Simulation summary

orthorhombic C3H4N6O4 in No. 33; r²SCAN+rVV10; energy above the hull (EAH) 553 meV/atom; cohesive energy (E_coh) 4.39 eV per atom; density 2.00 g/cm3
KEuP3O9 in P-6c2; DFT (r2SCAN); energy above the hull (EAH) 38 meV/atom; cohesive energy (E_coh) 5.36 eV per atom; density 3.19 g/cm3
BaYAgTe2Se in C2/m; r²SCAN+rVV10; energy above the hull (EAH) 30 meV/atom; cohesive energy (E_coh) 4.49 eV per atom; density 6.06 g/cm3; E_form (SOC) -1.580 eV per atom
tetragonal HfBaSe2S in No. 123; r²SCAN+rVV10; energy above the hull (EAH) 73 meV/atom; cohesive energy (E_coh) 5.42 eV per atom; density 6.23 g/cm3; E_form (SOC) -1.944 eV per atom
monoclinic HgLiO in No. 12; r²SCAN+rVV10; energy above the hull (EAH) 124 meV/atom; cohesive energy (E_coh) 2.85 eV per atom; density 8.74 g/cm3; E_form (SOC) -1.124 eV per atom
Ag2ZnSnS4 in I-4; DFT (r2SCAN); energy above the hull (EAH) 0.0 meV/atom; cohesive energy (E_coh) 3.28 eV per atom; density 4.77 g/cm3; E_form (SOC) -0.496 eV per atom [measured: density = 4.822 g/cm³ (pirquitasite, X-ray density, natural mineral)]
monoclinic WVBaO6 in No. 5; r²SCAN+U; energy above the hull (EAH) 48 meV/atom; density 5.87 g/cm3
tetragonal PtRb2Br4 in No. 139; r²SCAN+rVV10; energy above the hull (EAH) 48 meV/atom; cohesive energy (E_coh) 3.24 eV per atom; density 4.54 g/cm3; E_form (SOC) -1.268 eV per atom